Crystal & Symmetry & System & Method & Result & experiment \\
\hline
cubic LiHfIrGe & F$\bar{4}$3m, No. 216 & shear strain of +3% between the [001] and [110] directions & hybrid DFT (HSE06) & calculated smallest direct gap 2.120 eV & - \\
KRbS₄Sb₂ & C2 & +0.8% equibiaxial strain in (001) & hybrid DFT (HSE06) & calculated smallest direct gap 2.541 eV; energy relative to the unstrained cell 0.330 meV/atom; mean in-plane stress, positive in tension 0.206 GPa & - \\
monoclinic Be$_2$Zn$_2$TeS$_3$ & Cm, No. 8 & - & DD-r²SCANH & calculated smallest direct gap 2.591 eV & - \\
monoclinic Cu$_2$HfSe$_3$ & P2$_1$/m, No. 11 & freestanding sheet, 2 ML & HISS+SOC & calculated smallest direct gap 1.434 eV; hole mass (harmonic mean over directions) 0.510 m_e & - \\
monoclinic CdGeCl$_4$ & C2/m, No. 12 & - & evGW0@PBEsol & calculated smallest direct gap 4.822 eV & - \\
monoclinic CsKAgSb & P2$_1$/m, No. 11 & - & DD-r²SCANH & calculated smallest direct gap 2.136 eV & - \\
γ-indium sulfide & - & - & DFT (r2SCAN) & calculated smallest direct gap 1.538 eV & In2S3 (β, I41/amd): smallest direct gap = 2.03 eV (300 K, optical) \\
monoclinic Se$_2$F & C2/m, No. 12 & - & evGW0@r²SCAN & calculated smallest direct gap 1.341 eV & - \\
Ga$_3$PAs$_2$ & - & (010)-oriented slab, thickness ≈ 10 Å, indexed as {10-10} in the underlying hexagonal cell, Sb substituted for the outermost As & DFT (r2SCAN) & calculated smallest direct gap 0.530 eV & - \\
monoclinic Y$_2$AlInO$_6$ & Cm, No. 8 & under biaxial strain of -3% in the (100) plane, other dimensions fixed & N12-SX & calculated smallest direct gap 5.058 eV & - \\
monoclinic Ag$_6$AsPS$_8$ & Pm, No. 6 & -2.4% uniaxial strain parallel to [100] & hybrid DFT (HSE06) & calculated smallest direct gap 1.849 eV; energy relative to the unstrained cell 2.313 meV/atom; uniaxial stress, positive in tension -1.338 GPa & - \\
antiperovskite Sr$_3$SnO & - & +0.8% uniaxial strain parallel to [001] & HSE12 & calculated smallest direct gap 0.350 eV; energy relative to the unstrained cell 0.509 meV/atom; uniaxial stress, positive in tension 0.779 GPa & - \\
AgInAt4 & I-4 & - & WC & calculated smallest direct gap 1.204 eV & - \\
BaAs2F8 & C2/m & - & HSE06+D3 & calculated smallest direct gap 6.200 eV & - \\
rhombohedral YScIn$_2$N$_4$ & R$\bar{3}$m, No. 166 & at 15 GPa & MVS & calculated smallest direct gap 2.899 eV & - \\
orthorhombic yttrium oxide (Y$_2$O$_3$) & Pbcn, No. 60 & at 10 GPa & DFT (r2SCAN) & calculated smallest direct gap 4.974 eV & Y2O3 (Ia-3) at ambient pressure: band gap = 5.6 eV (approximate) \\